First-principles data

[PBEsol+DMFT] Co4Pd (Immm): Sommerfeld coefficient γ = 122.05 mJ/(mol K²)